DFT results

formula, space group, theory, cell volume V [Å³], number of atoms in the cell, volume per atom [Å³]
Ga₅AlN₆, "C222, #21", DFT (PBEsol), 269.3, 24, 11.22